Calculated properties

1. MgFeF6 [R-3]: CHGNet 0.3.0 (machine-learned potential) unit cell volume (hexagonal axes, Z = 3) 327.6 Å³
2. BaAg2AlSe4 [I-42m]: PBEsol cell volume V (16 atoms) 399.9 Å³, volume per atom 24.99 Å³
3. Nb3Ta2Mo4 [P-3m1]: MACE-MPA-0 (machine-learned potential) unit cell volume (Z = 1) 153.0 Å³, volume per atom 17.00 Å³
4. Mg2SeTe [P-4m2]: SCAN conventional cell volume 118.4 Å³, number of formula units Z 1
5. Sr2Al3Ge [Pmm2]: AM05 volume of the conventional unit cell (6 atoms) 157.4 Å³
6. Au5Al3 [Cmmm]: PET-OMat-S (machine-learned potential) (remark: doubtful: it relaxed to a cell whose proportions differ from the given one's by over 8%) volume of the conventional unit cell (Z = 2) 270.2 Å³
7. CaMnIn4O8 [R3m]: r2SCAN+U unit cell volume (hexagonal axes) 575.8 Å³, number of formula units Z 3
8. MnFeAl [I4mm]: r2SCAN unit cell volume 79.68 Å³, number of atoms in the cell 6
9. NbAl5 [Amm2]: HSE06 unit cell volume (Z = 2) 195.3 Å³
10. krypton [R-3m]: rVV10 unit cell volume (hexagonal axes) 379.8 Å³, number of atoms in the cell 9
11. Ta4GaSe4S4 [F-43m]: r2SCAN volume of the unit cell 1098 Å³, number of atoms in the cell 52, volume per atom 21.12 Å³
12. Mg7Zn10As2Te14 [Fmm2]: r2SCAN volume of the unit cell (Z = 4) 3860 Å³
13. CaFe2Al3 [P4/mmm]: PBEsol (remark: doubtful: it relaxed to a cell whose proportions differ from the given one's by over 8%) unit cell volume 89.20 Å³, number of atoms in the cell 6
14. YSn3 [I4/mmm]: MACE-MPA-0 (machine-learned potential) unit-cell volume 861.9 Å³, number of formula units Z 8
15. La2Ni2Sn [P2/m]: MACE-MPA-0 (machine-learned potential) volume of the conventional unit cell 114.9 Å³, number of formula units Z 1, volume per atom 22.98 Å³
16. ErNiGa [Pnma]: PBE cell volume V 212.0 Å³, number of atoms in the cell 12
17. ordered Sr0.75Ca0.25I2 [R-3m]: r2SCAN+rVV10 unit cell volume (hexagonal axes, 36 atoms) 1592 Å³
18. TaNi6Sn [P4/mmm]: MACE-MPA-0 (machine-learned potential) cell volume V (Z = 1) 101.0 Å³
19. calcium hydride iodide [P4/nmm]: r2SCAN+rVV10 unit cell volume (Z = 2) 140.5 Å³
20. LiFeF4 [Cmmm]: MACE-MPA-0 (machine-learned potential) unit cell volume 145.2 Å³, number of atoms in the cell 12
21. Zr5Sn3 [P6_3/mcm]: BLYP cell volume 382.2 Å³, number of atoms in the cell 16
22. AlB2-type tantalum diboride: revPBE cell volume 27.96 Å³, number of atoms in the cell 3
23. KIrS2 [P6_3/mmc]: r2SCAN+rVV10 volume of the conventional unit cell (Z = 2) 157.7 Å³
24. Be2CdZnO4 [P3m1]: r2SCAN unit cell volume 80.55 Å³, number of atoms in the cell 8